DFT results

LuNiCuZn [R3m, rhombohedral] | r²SCAN+rVV10 | cell volume (hexagonal axes, Z = 3): 188.4 Å³
Sr2YZn6 [P6/mmm] | r²SCAN | volume of the unit cell: 206.8 Å³ | number of formula units Z: 1
Pt5Tl [Cmmm, orthorhombic] | PET-OMat-S (machine-learned potential) | unit cell volume: 199.7 Å³ | number of atoms in the cell: 12
ScCu4In [F-43m, cubic] | r²SCAN+rVV10 | volume of the unit cell: 340.8 Å³ | number of atoms in the cell: 24
Ti2N2O [P-3m1, trigonal] | PBEsol | conventional cell volume: 48.81 Å³ | number of formula units Z: 1
In3P2As [P3m1, trigonal] | GFN1-xTB (tight binding) | unit-cell volume (6 atoms): 162.2 Å³ | volume per atom: 27.03 Å³
GeSi4C5 [Imm2, orthorhombic] | LDA | conventional cell volume: 210.0 Å³ | number of formula units Z: 2 | volume per atom: 10.50 Å³
CsHf12RhZn3Bi4 [Amm2, orthorhombic] | r²SCAN+rVV10 | unit cell volume (42 atoms): 1015 Å³
diamond cubic Si [Fd-3m] | PBE | unit cell volume (8 atoms): 164.1 Å³ | volume per atom: 20.52 Å³
Zr2Mo2C3N [R-3m, rhombohedral] | r²SCAN | cell volume (hexagonal axes): 277.3 Å³ | number of formula units Z: 3
CsZnP [P-6m2] | PBEsol | unit-cell volume: 81.99 Å³ | number of atoms in the cell: 3
MgCrO4 [Cmcm, orthorhombic] | PBEsol+U | conventional cell volume (Z = 4): 293.0 Å³ | volume per atom: 12.21 Å³
scheelite-type BaMoO4 | r²SCAN | volume of the conventional unit cell: 402.5 Å³ | number of atoms in the cell: 24
Ti3Si3N8 [R3, rhombohedral] | PET-OMat-S (machine-learned potential) | volume of the unit cell (hexagonal axes): 474.8 Å³ | number of formula units Z: 3
LaGdO2 [R-3m, rhombohedral] | r²SCAN+rVV10 | volume of the conventional unit cell (hexagonal axes): 188.8 Å³ | number of formula units Z: 3 | volume per atom: 15.73 Å³
In2TeSe [R3m, rhombohedral] | PET-OMat-S+D3(BJ) (machine-learned potential) | unit-cell volume (hexagonal axes): 385.2 Å³ | number of formula units Z: 3
Si2Bi2Se [P-3] | r²SCAN+rVV10 | unit-cell volume (Z = 16): 2221 Å³
Na2Cd3Se4 [P-43m, cubic] | PBE+D3(BJ) | unit cell volume (9 atoms): 248.9 Å³
NbV2Al [P4/mmm, tetragonal] | r²SCAN | volume of the unit cell (4 atoms): 62.08 Å³ | volume per atom: 15.52 Å³
Ag2MgHgF6 [R-3, rhombohedral] | r²SCAN | volume of the conventional unit cell (hexagonal axes): 409.9 Å³ | number of formula units Z: 3
CdZnSe2 [P3m1, trigonal] | Stillinger-Weber (force field) | unit-cell volume: 100.3 Å³ | number of formula units Z: 1 | volume per atom: 25.08 Å³
Sr2CdS3 [P-3m1, trigonal] | r²SCAN | unit cell volume: 149.2 Å³ | number of formula units Z: 1
stannite Cu2CdGeSe4 | PBEsol | unit-cell volume (Z = 2): 363.3 Å³
BaPtSi [P2_13, cubic] | r²SCAN | conventional cell volume (12 atoms): 297.7 Å³
Ba2Pt2Zn [R-3m, rhombohedral] | SevenNet-0 (machine-learned potential) | cell volume V (hexagonal axes, Z = 3): 547.4 Å³ | volume per atom: 36.49 Å³
W2MoO9 [P-3m1, trigonal] | PBEsol | cell volume V: 164.8 Å³ | number of atoms in the cell: 12 | volume per atom: 13.73 Å³
K3Cl2Br [I4/mmm, tetragonal] | PBEsol | volume of the unit cell: 385.6 Å³ | number of formula units Z: 2 | volume per atom: 32.13 Å³
PdCr2O6 [Pnnm] | r²SCAN+U | conventional cell volume: 185.2 Å³ | number of atoms in the cell: 18 | volume per atom: 10.29 Å³
TaRu [Pnma, orthorhombic] | rev-vdW-DF2 | conventional cell volume (Z = 4): 127.6 Å³ | volume per atom: 15.95 Å³
NdScTe3 [Cmcm, orthorhombic] | LDA | cell volume V (20 atoms): 569.0 Å³ | volume per atom: 28.45 Å³
hexagonal MgB2 | PBEsol | conventional cell volume (Z = 1): 28.45 Å³
ScRuSn2 [Cmce] | r²SCAN | cell volume: 698.2 Å³ | number of atoms in the cell: 32 | volume per atom: 21.82 Å³